{"compound": "lithium phosphide LiP", "space_group": "P2_1/c", "method": "r2SCAN", "C46 [GPa]": -2.0}
{"compound": "C24H26Br2Si2", "space_group": "P-1", "method": "r2SCAN+rVV10", "C24 [GPa]": 0.0, "C25 [GPa]": -0.4, "C26 [GPa]": -0.3, "C34 [GPa]": 1.1, "C35 [GPa]": 1.2, "C36 [GPa]": 4.4}